Computed values

Yb substituting for Ba in cubic perovskite BaNbO$_{3}$ [Pm$\bar{3}$m] (site fraction 1/8) was studied in PET-OMat-S (machine-learned potential), where its substitution energy E$_{sub}$ equals 1.55 eV.
Sn substituting for Hg in CdHgZnS3 [P21] (1 in 6) was studied in BLYP (remark: doubtful: it includes the strain energy of another functional's geometry), where its substitution energy E$_{sub}$ equals 0.33 eV.
Si substituting for S (site 3 of 3) in Ta2PdS6 [C2/m] (1 in 18) was studied in r2SCAN-L (remark: doubtful: it includes the strain energy of another functional's geometry), where its substitution energy E$_{sub}$ equals 2.67 eV.
Within MS1, W substituting for Mo in Zr$_{6}$MoAg [C2/m] (site fraction 1/4) (remark: doubtful: it includes the strain energy of another functional's geometry) is found to have a substitution energy E$_{sub}$ of 0.42 eV.
Ni substituting for Fe in FeIr$_{5}$ [P4/mmm] (site fraction 1/8) was studied in MACE-MPA-0 (machine-learned potential), where its substitution energy E$_{sub}$ equals 0.05 eV.
Sb substituting for Te (site 4 of 4) in Hg$_{3}$Zn$_{5}$S$_{4}$Te$_{4}$ [Pm] (site fraction 1/8) was studied in DFT (PBEsol), where its substitution energy E$_{sub}$ equals 1.25 eV.
Se substituting for Te in Cd3HgTe4 [I-42m] (1 in 16) was studied in HSE06 hybrid DFT (remark: doubtful: it includes the strain energy of another functional's geometry), where its substitution energy E$_{sub}$ equals -0.18 eV.
Within r2SCAN+D3(BJ)-ATM+SOC, Ge replacing Te in Cu₂HgSnTe₄ [No. 121] (substituted fraction x = 1/16) (remark: doubtful: it includes the strain energy of another functional's geometry) is found to have a substitution energy E$_{sub}$ of 1.40 eV.
Within MACE-MPA-0 (machine-learned potential), C substituting for O in Ba2LaRuO6 [R-3] (1 in 18) (remark: not the ground state) is found to have a substitution energy E$_{sub}$ of 5.37 eV.
Within vdW-DF-cx, H substituting for O (next to 1 V) in cubic zirconium vanadate [Pa$\bar{3}$] (site fraction 1/28) (remark: doubtful: it includes the strain energy of another functional's geometry) is found to have a substitution energy E$_{sub}$ of 4.32 eV.
Within r2SCAN meta-GGA, S replacing P in CeRu₂P₂ [No. 139] (substituted fraction x = 1/10) is found to have a substitution energy E$_{sub}$ of 0.84 eV.
Si substituting for Ga in Ga$_{2}$AlAs$_{3}$ [I$\bar{4}$m2] (biaxial ε$_{∥}$ = -1.2% on (001), doping level 1/10) was studied in SevenNet-0 (machine-learned potential), where its substitution energy E$_{sub}$ equals 0.65 eV.
Within r2SCAN meta-GGA, P substituting for B in AlB2-type zirconium diboride [P6/mmm] (site fraction 1/16) is found to have a substitution energy E$_{sub}$ of 2.18 eV.
Within DFT (PBEsol), Pb substituting for Hf in HfNb$_{3}$V$_{2}$N$_{6}$ [P3m1] (site fraction 1/4) is found to have a substitution energy E$_{sub}$ of 6.80 eV.
Within HSE06 hybrid DFT, Zr substituting for Nb in Sr$_{2}$NbO$_{4}$ [I4/mmm] (site fraction 1/5) (remark: doubtful: it includes the strain energy of another functional's geometry) is found to have a substitution energy E$_{sub}$ of -2.53 eV.
Sn substituting for Al in cubic Laves phase terbium dialuminide (site fraction 1/16) was studied in DFT (PBEsol), where its substitution energy E$_{sub}$ equals -0.05 eV.
Within PET-OMat-S (machine-learned potential), Mn substituting for Mo in MoIr$_{3}$ [P6$_{3}$/mmc] (site fraction 1/6) is found to have a substitution energy E$_{sub}$ of 0.57 eV.
Within DFT (PBEsol), Ga substituting for Sb in Au$_{2}$Sb [P6$_{3}$/mmc] (site fraction 1/8) is found to have a substitution energy E$_{sub}$ of -0.30 eV.
Within r2SCAN meta-GGA, Zn substituting for Ni in NbNiTe5 [P21/m] (1 in 4) (remark: doubtful: it includes the strain energy of another functional's geometry) is found to have a substitution energy E$_{sub}$ of 0.59 eV.
Sn substituting for Ga in YPt6Ga [P4/mmm] (1 in 4) was studied in r2SCAN+SOC (remark: doubtful: it includes the strain energy of another functional's geometry), where its substitution energy E$_{sub}$ equals 0.31 eV.
Within HSE06 hybrid DFT, W substituting for Hg in zinc-blende mercury selenide [F$\bar{4}$3m] (site fraction 1/16) (remark: doubtful: it includes the strain energy of another functional's geometry) is found to have a substitution energy E$_{sub}$ of 2.75 eV.
Sb substituting for S in ε-indium sulfide (site fraction 1/24) was studied in HSE06 hybrid DFT, where its substitution energy E$_{sub}$ equals 2.72 eV.
Se substituting for As in Sc4AsSb3 [Cmmm] (1 in 4) was studied in r2SCAN meta-GGA, where its substitution energy E$_{sub}$ equals -0.81 eV.
Within DFT (PBEsol), Al substituting for Zn in CdZnS$_{2}$ [I$\bar{4}$m2] (site fraction 1/8) is found to have a substitution energy E$_{sub}$ of 0.53 eV.